Calculated properties

We ran r2SCAN on amorphous Co65Fe25B10 (remark: a learned potential made the glass; some cells are partly ordered) and found that its mass density is 8.30 g/cm^3.